DFT results

Formula  Space group  Theory  Result
Hf4RhZn  P4/mmm  MACE-MPA-0 (machine-learned potential)  unit cell volume 115.4 Å³; number of atoms in the cell 6
RbGd2F7  C2/m  GGA-PBE  cell volume 740.8 Å³; number of formula units Z 4